Within r2SCAN, GaV8 (#69) is found to have an absorption of a small sphere in water (400 to 700 nm) of 10 μm²/μm³ and an absorption of a small sphere in water (700 to 1350 nm) of 4.0 μm²/μm³.
La4AgGa3 (P4/mmm) was studied in r2SCAN, where its absorption of a small sphere in water (400 to 700 nm) equals 18 μm²/μm³ and its absorption of a small sphere in water (700 to 1350 nm) equals 4.2 μm²/μm³.
Within r2SCAN, Pt2ZrSc (#63) is found to have an absorption of a small sphere in water (400 to 700 nm) of 20 μm²/μm³ and an absorption of a small sphere in water (700 to 1350 nm) of 4.8 μm²/μm³.
C15 Laves phase Pt2Ba was studied in r2SCAN, where its absorption of a small sphere in water (400 to 700 nm) equals 18 μm²/μm³ and its absorption of a small sphere in water (700 to 1350 nm) equals 4.4 μm²/μm³.